Computed values

| compound | symmetry | method | result |
|---|---|---|---|
| monoclinic Ca4GeTe2S3 | C2, monoclinic | SevenNet-l3i5 (machine-learned potential) | conventional cell volume (20 atoms) 541.7 Å³ |
| rhombohedral Al4C3 | - | r2SCAN+D4 | conventional cell volume (hexagonal axes) 238.8 Å³; number of atoms in the cell 21 |
| lindgrenite (Cu3Mo2O8(OH)2) | - | r²SCAN | conventional cell volume 417.2 Å³; number of atoms in the cell 34 |
| orthorhombic Zr2TaSn | Cmcm, orthorhombic | r²SCAN | conventional cell volume 336.1 Å³; number of formula units Z 4; volume per atom 21.01 Å³ |
| Ag | - | r²SCAN | conventional cell volume (4 atoms) 69.09 Å³ |
| rhombohedral ZnAg | R-3m, rhombohedral | r²SCAN | conventional cell volume (hexagonal axes) 94.47 Å³; number of atoms in the cell 6 |
| tetragonal Ca2CuGa3Ge4 | P-4m2, tetragonal | r²SCAN | conventional cell volume (10 atoms) 199.0 Å³ |
| hexagonal ZrO | - | r²SCAN | conventional cell volume (Z = 3) 77.30 Å³; volume per atom 12.88 Å³ |
| monoclinic HfMo2TiO8 | P2/m, monoclinic | PBEsol | conventional cell volume 136.0 Å³; number of formula units Z 1 |
| tetragonal GdNi9In2 | P4/mbm, tetragonal | r²SCAN | conventional cell volume (24 atoms) 322.8 Å³ |
| tetragonal LuTaO4 | I4_1/a, tetragonal | BLYP | conventional cell volume (24 atoms) 305.3 Å³ |
| hexagonal AuCoIn | P6_3/mmc, hexagonal | MACE-MPA-0 (machine-learned potential) | conventional cell volume (Z = 2) 98.43 Å³ |
| L21 Ni2TaAl | - | r2SCAN-L | conventional cell volume 211.5 Å³; number of formula units Z 4 |
| orthorhombic Ga3AlP3N | Pmm2, orthorhombic | HSE06 | conventional cell volume 140.3 Å³; number of atoms in the cell 8 |
| orthorhombic Na4LiAu3O4 | Pmn2_1, orthorhombic | r²SCAN | conventional cell volume 393.8 Å³; number of formula units Z 2 |
| AgMgVO4 | I-4 | r²SCAN | conventional cell volume (Z = 2) 216.2 Å³; volume per atom 15.44 Å³ |
| tetragonal NbMoMn4AlSn | P4/mmm, tetragonal | r2SCAN+rVV10 | conventional cell volume (8 atoms) 123.1 Å³; volume per atom 15.39 Å³ |
| cubic NbO | Pm-3m, cubic | r2SCAN+D3(BJ) | conventional cell volume 74.34 Å³; number of formula units Z 3 |
| YAg2Zn | Cmcm | r²SCAN | conventional cell volume 324.0 Å³; number of formula units Z 4; volume per atom 20.25 Å³ |
| cubic CrIr3 | Pm-3m, cubic | r²SCAN | conventional cell volume 55.12 Å³; number of atoms in the cell 4; volume per atom 13.78 Å³ |
| monoclinic CuPdCo2O4 | P2/m, monoclinic | SevenNet-l3i5 (machine-learned potential) | conventional cell volume 91.12 Å³; number of formula units Z 1 |
| trigonal CuAsS | P-3m1, trigonal | r2SCAN+SOC | conventional cell volume (Z = 2) 115.3 Å³ |
| Heusler Ru2MnGa | - | PBE0 | conventional cell volume 213.8 Å³; number of atoms in the cell 16 |
| hexagonal V4SnC2Se | P-6m2, hexagonal | PBEsol | conventional cell volume 99.99 Å³; number of formula units Z 1 |
| monoclinic Ti4Zn2In5 | P2/m, monoclinic | r²SCAN | conventional cell volume (11 atoms) 205.0 Å³ |
| 15R-SiC | R3m | MACE-MPA-0 (machine-learned potential) | conventional cell volume (hexagonal axes) 317.1 Å³; number of formula units Z 15; volume per atom 10.57 Å³ |
| rhombohedral LaZrN2 | R-3m, rhombohedral | r2SCAN+rVV10 | conventional cell volume (hexagonal axes) 174.1 Å³; number of formula units Z 3 |
| PtCo2 | Cmcm | PET-OMat-S (machine-learned potential) | conventional cell volume (12 atoms) 150.9 Å³; volume per atom 12.58 Å³ |
| tetragonal Ga2AlNAs2 | I-4m2, tetragonal | RPBE | conventional cell volume 236.9 Å³; number of formula units Z 2 |
| monoclinic InGaPAs | Cm, monoclinic | PBE | conventional cell volume 608.6 Å³; number of formula units Z 6 |
| tetragonal LaGa2Al2 | I4/mmm, tetragonal | r²SCAN | conventional cell volume 202.6 Å³; number of formula units Z 2 |
| orthorhombic AlNi | Cmmm, orthorhombic | r²SCAN | conventional cell volume 165.0 Å³; number of atoms in the cell 12 |